ZrTeO4F2 [#1]
functional: r²SCAN
magnetic moment: 0.00 μB/formula unit

Ni9ZnSn2 [#123]
functional: GGA-PBEsol
total spin moment: 1.49 μB/formula unit

MnFe3Ga [#11]
functional: r²SCAN
net magnetic moment: 11.12 μB/formula unit

Cs2Ti2O5 [#215]
functional: r2SCAN+rVV10
magnetic moment: 0.00 μB/formula unit

Sc3Mn2Co7 [#166]
functional: r²SCAN
net moment: 15.47 μB/formula unit

Cu2CdGeSeS3 [Cm]
functional: HSE
total magnetic moment per formula unit: 0.00 μB

Ni3SnTeO8 [#43]
functional: PBE+U
remark: another spin order may be lower
magnetic moment: 2.00 μB per formula unit

SrReF6 [R-3m]
functional: DD-RSH-CAM
remark: another spin order may be lower
magnetic moment: 3.00 μB/formula unit

TmLuOs [#62]
functional: r²SCAN
remark: 4f moments left out
net moment per formula unit: 0.00 μB

Fe23B6 [#65]
functional: r²SCAN
remark: the magnetic order is undecided
total spin moment: 56.72 μB/formula unit

AlHfTaO6 [#102]
functional: GGA-PBE
magnetic moment: 0.00 μB per formula unit

Li2ZnCl4 [#31]
functional: r2SCAN+rVV10
magnetic moment per formula unit: 0.00 μB